{"formula": "Cs6OCl4", "sg": "R-3c, No. 167", "xc": "r2SCAN", "unit cell volume (hexagonal axes, 66 atoms) [Å³]": 2579, "volume per atom [Å³]": 39.07}
{"formula": "HfZrCN", "sg": "R3m, No. 160", "xc": "PBEsol", "conventional cell volume (hexagonal axes, 12 atoms) [Å³]": 144.5}